orthorhombic Zr3Zn3Ga intermetallic in Imm2
functional: r²SCAN
Neel temperature: 33 K
mean field temperature: 63 K
Curie Weiss temperature: -9.1 K
magnon bandwidth: 59 meV